Computed values

With r2SCAN+U, we obtain for Mg12Cd2Zn4Ni3O21 (space group Cm) an E_compound − E_competing phases of 48 meV atom⁻¹.